{"compound": "SrAgSb2", "space_group": "P4/nmm, No. 129", "method": "r²SCAN+rVV10", "plasma frequency [eV]": 4.00, "rms Fermi velocity [×10⁵ m/s]": 5.33, "resistivity times mean free path [×10⁻¹⁶ Ω m²]": 18.1, "lowest plasma frequency [eV]": 2.45, "highest plasma frequency [eV]": 4.58, "resistivity times mean free path along best axis [×10⁻¹⁶ Ω m²]": 14.4}
{"compound": "C9H5N3S", "space_group": "P-1, No. 2", "method": "r²SCAN+rVV10", "hole mass (at 4° from a) [m_e]": 2.1, "hole mass (at 20° from the normal to the ab plane) [m_e]": 28}
{"compound": "Li3TlTh2Te6", "space_group": "C2/m, No. 12", "method": "r²SCAN+rVV10", "calculated least direct gap with spin-orbit coupling [eV]": 0.89}
{"compound": "MgSiO3 post-perovskite", "space_group": "Cmcm", "system": "-3% biaxial strain in the (001) plane, other dimensions held", "method": "HSE06", "calculated band gap [eV]": 7.9, "experimental value": "unstrained MgSiO3 (enstatite, Pbca): band gap 8.8 eV (300 K, normal-incidence specular reflectance)"}